Formula, Symmetry, Method, Result
WMoCo, "P3m1, no. 156", MACE-MPA-0 (machine-learned potential), unit cell volume (3 atoms) 42.92 Å³
Ta2NbGe6, "C222, no. 21", PET-MAD-S 1.6 (machine-learned potential), volume of the conventional unit cell (18 atoms) 288.0 Å³
Sc7Ni3, "P6_3mc, no. 186", DFT-r2SCAN, cell volume 398.8 Å³; number of formula units Z 2
HfZr3Se8, Pm, DFT-PBEsol, unit cell volume 270.5 Å³; number of formula units Z 1; volume per atom 22.54 Å³
TaTi2N3, P63mc, MACE-MPA-0 (machine-learned potential), unit-cell volume 144.8 Å³; number of atoms in the cell 12; volume per atom 12.06 Å³
LiPSe2, Cm, DFT (LDA), unit-cell volume (Z = 2) 149.1 Å³
cobalt metal, "Fm-3m, no. 225", DFT-PBEsol, conventional cell volume 41.57 Å³; number of atoms in the cell 4; volume per atom 10.39 Å³
magnesium ditantalate, "P4_2/mnm, no. 136", DFT-PBE, volume of the conventional unit cell (18 atoms) 210.9 Å³; volume per atom 11.72 Å³